Simulation summary

DFT-r2SCAN run on Ca3NiIn3Si2 (P-62m) finished: field gradient Vzz (Ca) = -0.90 ×10²¹ V/m², field gradient's asymmetry (Ca) = 0.09, quadrupole coupling size (Ca) = 0.892 MHz, highest NQR line (Ca) = 0.191 MHz, field gradient Vzz (Ni) = 5.17 ×10²¹ V/m², field gradient's asymmetry (Ni) = 0.00